First-principles data

Hg<sub>3</sub>O<sub>2</sub>Cl<sub>2</sub> [P2<sub>1</sub>/c] by r2SCAN+rVV10 → unit cell volume 271.7 Å³, number of formula units Z 2, volume per atom 19.41 Å³
CoRbCl<sub>3</sub> [P6<sub>3</sub>/mmc] by r2SCAN+rVV10 → unit cell volume 243.8 Å³, number of formula units Z 2
AcOCl [P4/nmm] by rev-vdW-DF2 → volume of the conventional unit cell (Z = 2) 127.6 Å³
ZnTlKB<sub>2</sub>O<sub>5</sub> [P-1] by r2SCAN → cell volume V 301.6 Å³, number of atoms in the cell 20
Zn<sub>2</sub>Hg<sub>3</sub>MgTe<sub>6</sub> [P3m1] by PET-OMat-S (machine-learned potential) → cell volume (12 atoms) 408.8 Å³, volume per atom 34.07 Å³
NbTe<sub>2</sub> [R3m] by vdW-DF-cx → volume of the conventional unit cell (hexagonal axes) 233.2 Å³, number of atoms in the cell 9, volume per atom 25.91 Å³
La2Pd3Cd [Pnma] by r2SCAN → unit cell volume 541.7 Å³, number of atoms in the cell 24
V<sub>3</sub>Mg<sub>4</sub>NaO<sub>12</sub> [I-42d] by r2SCAN → unit cell volume 904.8 Å³, number of atoms in the cell 80
Sc2AlN3 [P-3m1] by PBEsol → cell volume V 122.8 Å³, number of formula units Z 2, volume per atom 10.24 Å³
Sn<sub>2</sub>NbS<sub>2</sub>Se<sub>4</sub> [C2/m] by r2SCAN+rVV10 → cell volume (Z = 2) 438.9 Å³, volume per atom 24.39 Å³
CrNbSi [P-62m] by WC → volume of the conventional unit cell 124.3 Å³, number of atoms in the cell 9, volume per atom 13.81 Å³
gillespite (FeBaSi<sub>4</sub>O<sub>10</sub>) by r2SCAN+rVV10 → volume of the unit cell 908.8 Å³, number of atoms in the cell 64